Compound  Symmetry  Case  Functional  Remark  Result
ordered Al0.5Ga0.5N  P3m1, No. 156  uniaxial strain ∥ [11-20]: +2.4%  PBEsol  -  hole eff. mass (directional harmonic avg.) 0.586 m0; strain-induced change in total energy 5.420 meV/atom; uniaxial tensile stress (negative in compression) 6.627 GPa
Ba2GeTe4  P21/m  -  r2SCAN  -  hole eff. mass (directional harmonic avg.) 0.359 m0
Cd2SnSe4  I-42m  -  r2SCAN  -  hole eff. mass (directional harmonic avg.) 0.415 m0
Li2InRhO4  P2/m  -  PBEsol  -  hole eff. mass (directional harmonic avg.) 2.042 m0; Voigt–Reuss–Hill shear modulus 46.26 GPa; E_Hill 122.0 GPa; νH 0.319; longitudinal wave speed cL in a polycrystal 5.339 km s⁻¹
As2Mg2O8Sr  R-3, No. 148  -  PBEsol  -  hole eff. mass (directional harmonic avg.) 2.882 m0; Voigt–Reuss–Hill shear modulus 43.93 GPa; E_Hill 108.3 GPa; c11 182.6 GPa; c12 69.52 GPa
ordered Sc0.5In0.5N  P3m1, No. 156  uniaxial strain ∥ [0001]: -2.4%  PBEsol  -  hole eff. mass (directional harmonic avg.) 0.425 m0
ILi6O5P  F-43m, No. 216  -  r2SCAN  doubtful  hole eff. mass (directional harmonic avg.) 3.499 m0
orthorhombic magnesium silicon nitride  Pna2_1, No. 33  +1.6% uniaxial deformation along [001], cell otherwise fixed  mBJ  -  hole eff. mass (directional harmonic avg.) 1.701 m0
Ag3KLi2O6  C2/m, No. 12  -  PBEsol  doubtful  hole eff. mass (directional harmonic avg.) 3.971 m0
BrO4Rb  Pnma, No. 62  -  r2SCAN  doubtful  hole eff. mass (directional harmonic avg.) 5.341 m0
ZnIn2SiO6  R-3  -  SCAN+rVV10  doubtful  hole eff. mass (directional harmonic avg.) 1.455 m0
Hg2Zn2SeTe3  P-4m2  -  AK13  -  hole eff. mass (directional harmonic avg.) 0.190 m0; median of the energy distribution of optical transitions 3.853 eV
LiTaTe2  P6_3/mmc, No. 194  -  PBEsol  -  hole eff. mass (directional harmonic avg.) 0.902 m0; Voigt–Reuss–Hill shear modulus 36.93 GPa; E_Hill 91.13 GPa; c11 119.5 GPa; c12 29.31 GPa
ordered BeS0.5Se0.5  I-42d, No. 122  -3% biaxial strain in (100), no Poisson relaxation  PBEsol  -  hole eff. mass (directional harmonic avg.) 0.406 m0; strain-induced change in total energy 20.07 meV/atom; ⟨σ∥⟩ (tension positive) -6.995 GPa
AgCuFr2Se4Ti  C222, No. 21  -  PBEsol  -  hole eff. mass (directional harmonic avg.) 0.828 m0; Voigt–Reuss–Hill shear modulus 17.36 GPa; E_Hill 43.39 GPa; νH 0.250; longitudinal wave speed cL in a polycrystal 2.871 km s⁻¹
LiNaBi2S4  P2/m  -  PBEsol  doubtful  hole eff. mass (directional harmonic avg.) 1.202 m0
SnPbScI7  Cm  -  rev-vdW-DF2  doubtful  hole eff. mass (directional harmonic avg.) 2.105 m0
LaLuO3  Pnma  -  PBEsol  -  hole eff. mass (directional harmonic avg.) 1.098 m0